crystal	space group	theory	result
Y8As3Se4	C2/m	r²SCAN+rVV10	unit cell volume (30 atoms) 750.9 Å³; volume per atom 25.03 Å³
vanadium pentoxide	Pnma, No. 62	r²SCAN+rVV10	cell volume (28 atoms) 339.9 Å³
rock-salt lithium bromide	-	DFT-r2SCAN	unit cell volume (8 atoms) 164.6 Å³; volume per atom 20.58 Å³
NaSb	Fm-3m, No. 225	DFT-PBEsol	conventional cell volume (8 atoms) 233.0 Å³
Fe2Ni	Fm-3m, No. 225	MACE-MPA-0 (machine-learned potential)	unit cell volume 168.9 Å³; number of atoms in the cell 12
Pd11In5	P2/m	DFT-r2SCAN	unit cell volume (Z = 1) 261.8 Å³
Li3NbO4	I-43m	r²SCAN+SOC	unit cell volume (64 atoms) 591.9 Å³
CuAu-ordered GaAlN2	P-4m2	PET-OMAD-S (machine-learned potential)	unit cell volume 43.72 Å³; number of formula units Z 1
NaGaTeSe	Cc, No. 9	DFT-r2SCAN	unit cell volume 475.4 Å³; number of atoms in the cell 16
Rb2KMnF5	P4/mbm, No. 127	PBE+U	unit cell volume 372.2 Å³; number of formula units Z 2; volume per atom 20.68 Å³
LiZrPdGa	P-43m, No. 215	DFT-r2SCAN	cell volume V 253.5 Å³; number of atoms in the cell 16; volume per atom 15.84 Å³
Yb2CN2O2	P-3m1, No. 164	DFT-PBEsol	volume of the unit cell (Z = 1) 90.08 Å³; volume per atom 12.87 Å³
LaZnNS	Cmc2_1, No. 36	r²SCAN+rVV10	volume of the unit cell (16 atoms) 277.1 Å³
TiIrAl	P-62m, No. 189	DFT (LDA)	cell volume (9 atoms) 131.1 Å³; volume per atom 14.56 Å³
BaGaBi2	C2/c	DFT-r2SCAN	unit-cell volume (16 atoms) 535.7 Å³
Cu2GeTeSe2	Imm2, No. 44	DFT-r2SCAN	unit cell volume (12 atoms) 278.3 Å³; volume per atom 23.19 Å³
KGa6	Pm-3m, No. 221	DFT-HSE06	unit-cell volume 220.3 Å³; number of formula units Z 1; volume per atom 31.47 Å³
TiPdSi2	P2_1/m, No. 11	DFT-PBEsol	unit cell volume 117.9 Å³; number of formula units Z 2; volume per atom 14.74 Å³
calcium telluride	P6_3/mmc, No. 194	DFT-r2SCAN	conventional cell volume (Z = 2) 131.2 Å³
TiSnTe4	I-4, No. 82	DFT-r2SCAN	unit cell volume 453.0 Å³; number of formula units Z 2; volume per atom 37.75 Å³
V2Pd3	Cmcm	DFT-r2SCAN	unit-cell volume (Z = 4) 289.4 Å³
C10H18BrNO4S	P21	r²SCAN+rVV10	cell volume 621.6 Å³; number of formula units Z 2; volume per atom 8.880 Å³
CrAu3	I4/mmm, No. 139	DFT-PBEsol	volume of the conventional unit cell (8 atoms) 130.5 Å³
Ti3Mo3B4	Amm2	DFT-r2SCAN	unit-cell volume 225.8 Å³; number of formula units Z 2